Computed values

DFT-r2SCAN predicts that SrAcScO$_4$ (I4mm) has an electrons per atom (filled shells, O 2p) of 5.0 and a band centre from the valence band top (filled shells, O 2p) of -1.42 eV.

r2SCAN+rVV10 gives La$_2$BiSb (R$\bar{3}$m) an electrons per atom (filled shells, La 5d) of 1.9, an electrons per atom (filled shells, La 4f) of 0.2, a band centre from the Fermi level (filled shells, La 4f) of -1.15 eV, an electrons per atom (filled shells, Bi 6s) of 1.6, a band centre from the Fermi level (filled shells, Bi 6s) of -10.14 eV and an electrons per atom (filled shells, Bi 6p) of 3.7.

r2SCAN+rVV10 predicts that HgH$_4$TeO$_6$ (Pna2$_1$) has an electrons per atom (filled shells, Te 5p) of 1.3, a band centre from the valence band top (filled shells, Te 5p) of -5.76 eV, an electrons per atom (filled shells, O 2p) of 5.0 and a band centre from the valence band top (filled shells, O 2p) of -2.74 eV.

r2SCAN+rVV10 predicts that C$_{14}$H$_{10}$N$_8$S$_2$ (P$\bar{1}$) has an electrons per atom (filled shells, S 3p) of 3.8 and a band centre from the valence band top (filled shells, S 3p) of -3.31 eV.

r2SCAN+rVV10 predicts that orthorhombic BaCaHgBi2 (Cmc2_1, orthorhombic) has an electrons per atom (filled shells, Bi 6p) of 4.6 and a band centre from the Fermi level (filled shells, Bi 6p) of -2.05 eV.

DFT-r2SCAN predicts that LaCuAgIn (F$\bar{4}$3m) has an electrons per atom (filled shells, Ag 4d) of 9.7, a band centre from the Fermi level (filled shells, Ag 4d) of -5.05 eV, an electrons per atom (filled shells, In 5s) of 1.2, a band centre from the Fermi level (filled shells, In 5s) of -5.50 eV, an electrons per atom (filled shells, In 5p) of 2.4 and a band centre from the Fermi level (filled shells, In 5p) of -2.00 eV.

r2SCAN+rVV10 predicts that RaPb$_5$S$_6$ (C2/m) has an electrons per atom (filled shells, Pb 6s) of 1.9, a band centre from the valence band top (filled shells, Pb 6s) of -7.03 eV, an electrons per atom (filled shells, Pb 6p) of 1.5, an electrons per atom (filled shells, S 3p) of 4.8 and a band centre from the valence band top (filled shells, S 3p) of -2.15 eV.

DFT-r2SCAN gives BaHf(BO3)2 (R-3c) an electrons per atom (filled shells, Ba 5p) of 5.9, a band centre from the valence band top (filled shells, Ba 5p) of -10.53 eV, an electrons per atom (filled shells, Hf 5d) of 1.7, a band centre from the valence band top (filled shells, Hf 5d) of -3.73 eV, an electrons per atom (filled shells, B 2p) of 1.0 and a band centre from the valence band top (filled shells, B 2p) of -4.39 eV.

DFT-r2SCAN gives Ni$_2$Pd$_5$Pt$_2$ (C2/m) an electrons per atom (filled shells, Ni 3d) of 8.6, a band centre from the Fermi level (filled shells, Ni 3d) of -2.18 eV, an electrons per atom (filled shells, Pd 4d) of 9.3, a band centre from the Fermi level (filled shells, Pd 4d) of -2.87 eV, an electrons per atom (filled shells, Pt 5d) of 9.0 and a band centre from the Fermi level (filled shells, Pt 5d) of -3.14 eV.

DFT-r2SCAN predicts that RaSi$_7$P$_{10}$ (P1) has an electrons per atom (filled shells, Si 3p) of 2.5, an electrons per atom (filled shells, P 3p) of 3.8 and a band centre from the valence band top (filled shells, P 3p) of -3.16 eV.

DFT-r2SCAN gives Y$_3$Cu$_3$Si (C2/m) an electrons per atom (filled shells, Y 4d) of 2.1, a band centre from the Fermi level (filled shells, Y 4d) of -2.04 eV, an electrons per atom (filled shells, Cu 3d) of 9.7, a band centre from the Fermi level (filled shells, Cu 3d) of -3.40 eV, an electrons per atom (filled shells, Si 3p) of 3.4 and a band centre from the Fermi level (filled shells, Si 3p) of -2.86 eV.

DFT-r2SCAN gives Fe$_2$Sn$_3$ (P$\bar{4}$c2) an electrons per atom (filled shells, Fe 3d) of 6.9, a band centre from the Fermi level (filled shells, Fe 3d) of -2.55 eV, an electrons per atom (filled shells, Sn 5s) of 1.5, a band centre from the Fermi level (filled shells, Sn 5s) of -7.46 eV, an electrons per atom (filled shells, Sn 5p) of 2.7 and a band centre from the Fermi level (filled shells, Sn 5p) of -3.57 eV.

DFT-r2SCAN gives ScRuPdAl (Pmmm) an electrons per atom (filled shells, Sc 3d) of 1.8, a band centre from the Fermi level (filled shells, Sc 3d) of -2.88 eV, an electrons per atom (filled shells, Ru 4d) of 7.6, a band centre from the Fermi level (filled shells, Ru 4d) of -2.27 eV, an electrons per atom (filled shells, Pd 4d) of 9.3 and a band centre from the Fermi level (filled shells, Pd 4d) of -4.19 eV.

r2SCAN+rVV10 gives LiTlAl$_2$Br$_8$ (P$\bar{3}$) an electrons per atom (filled shells, Tl 6s) of 2.0, a band centre from the valence band top (filled shells, Tl 6s) of -3.26 eV, an electrons per atom (filled shells, Tl 6p) of 0.6, an electrons per atom (filled shells, Al 3p) of 1.6, an electrons per atom (filled shells, Br 4p) of 5.4 and a band centre from the valence band top (filled shells, Br 4p) of -1.33 eV.

r2SCAN+rVV10 predicts that CdZnSe2 (P3m1) has an electrons per atom (filled shells, Cd 4d) of 10, a band centre from the valence band top (filled shells, Cd 4d) of -8.00 eV, an electrons per atom (filled shells, Zn 3d) of 10, a band centre from the valence band top (filled shells, Zn 3d) of -6.51 eV, an electrons per atom (filled shells, Se 4p) of 5.2 and a band centre from the valence band top (filled shells, Se 4p) of -2.36 eV.

DFT-r2SCAN gives PtGaO$_4$ (I4$_1$md) an electrons per atom (filled shells, O 2p) of 4.8 and a band centre from the Fermi level (filled shells, O 2p) of -3.50 eV.